Simulation summary

Compound  Space group  Functional  Remark  Result
copper(I) iodide (CuI)  Pm, No. 6  vdW-DF-cx  -  magnetic moment 0.00 μB per formula unit
vanadium diphosphide (VP2)  C2/m, No. 12  DFT (r2SCAN)  -  magnetic moment 0.00 μB/formula unit
Ag2 Ba1 Cu2 Eu1 Ge4  C222, No. 21  HISS  another spin order may be lower  magnetic moment per formula unit 6.97 μB
K2Zn2AlAs3  P63mc  DFT (r2SCAN)  -  total magnetic moment 0.00 μB per formula unit
ZrVSe4  P21  optB88-vdW  another spin order may be lower  magnetic moment 1.03 μB per formula unit
tetragonal MnCuAs  P4/nmm  DFT-PBE  -  magnetic moment per formula unit 0.00 μB
Co1 Cu1  Fd-3m, No. 227  DFT (LDA)  another spin order may be lower  total spin moment 1.62 μB per formula unit
Bi3 Sc4 Se1  R-3m, No. 166  DFT (r2SCAN)  -  total magnetic moment per formula unit 0.00 μB
Co3 Ir1 Ni2 Ta2  Cmmm, No. 65  DFT-PBEsol  another spin order may be lower  net moment per formula unit 1.41 μB
1T-MnSe2  P-3m1  vdW-DF-cx  -  total spin moment per formula unit 2.89 μB
MgZn2-type Li2Ca  -  vdW-DF-cx  -  magnetic moment 0.00 μB per formula unit
Ag3 Al2 Na1  P6/mmm, No. 191  DFT (r2SCAN)  -  net magnetic moment 0.00 μB per formula unit
Be1 Mg11 O36 Zn24  Fmm2, No. 42  r²SCANh  -  total magnetic moment per formula unit 0.00 μB
Li2 S2 Ti1  P-3m1, No. 164  DFT (r2SCAN)  the magnetic order is undecided  magnetic moment per formula unit 0.00 μB
Li2 Mn2 O12 S3  Fmm2, No. 42  DFT (r2SCAN)  -  magnetic moment 0.00 μB per formula unit
Ge1 O6 Si1 Ti1  Ima2, No. 46  hybrid DFT (HSE06)  -  magnetic moment 0.00 μB per formula unit
Co3 Fe1 Ni2 P4  Pm, No. 6  DFT (r2SCAN)  another spin order may be lower  total spin moment 0.67 μB/formula unit
Ba3 Fe1 O7 Os1  Amm2, No. 38  r²SCAN+U  the magnetic order is undecided  total magnetic moment 2.00 μB/formula unit
Ir2 Si2 Th1  I4/mmm, No. 139  DFT (r2SCAN)  -  magnetic moment 0.00 μB per formula unit
Mn2 Ni1 Sb1  Pmn21, No. 31  DFT (r2SCAN)  -  magnetic moment 0.00 μB/formula unit
GdCu2Si2  I4/mmm  N12  other calculations of this phase find no net moment  net magnetic moment 6.86 μB/formula unit
KNa3Ta2W2O12  R-3m  DFT (r2SCAN)  -  magnetic moment 0.00 μB/formula unit
CrF3·3H2O  R3m, No. 160  r²SCAN+U+rVV10  -  magnetic moment per formula unit 3.00 μB
CaCu2S2  P-3m1  r²SCAN+rVV10  -  total spin moment per formula unit 0.00 μB
Ag3 I8 Th1  R-3m, No. 166  r²SCAN+rVV10  -  net magnetic moment 0.99 μB/formula unit
Co3 Cu1  P4/mmm, No. 123  DFT (LDA)  another spin order may be lower  net magnetisation per formula unit 4.58 μB
K3 Li2 Na1 P18  P1, No. 1  hybrid DFT (HSE06)  -  magnetic moment 0.00 μB per formula unit
BaNi9Al10  P3m1  DFT (r2SCAN)  -  total magnetic moment 0.00 μB per formula unit
Al2 B2 Co3  P2/m, No. 10  DFT (r2SCAN)  -  magnetic moment 2.06 μB per formula unit
Cs4 Fe5 Ge7 O24  P-1, No. 2  r²SCAN+U  -  net moment per formula unit 0.00 μB
Ge1 Sc5 Te5  C2/m, No. 12  r²SCAN+rVV10  -  net moment 0.00 μB/formula unit
Ag1 Cu5 P2  R3m, No. 160  r²SCAN+rVV10  -  net moment per formula unit 0.00 μB